Compound & Space group & Functional & Result \\
\hline
CoSr$_{2}$TlO$_{5}$ & Cmc2$_{1}$, orthorhombic & r²SCAN+U & energy above hull 37 meV/atom; density 6.82 g/cm³; formation energy with spin-orbit coupling -1.962 eV/atom \\
VAlNa$_{2}$F$_{7}$ & Imma, orthorhombic & r²SCAN+U & energy above hull 14 meV/atom; density 3.19 g/cm³ \\